{"formula": "trigonal Ti3InCN", "sg": "#164", "xc": "r2SCAN", "volume of the conventional unit cell [Å³]": 156.5, "number of atoms in the cell": 12}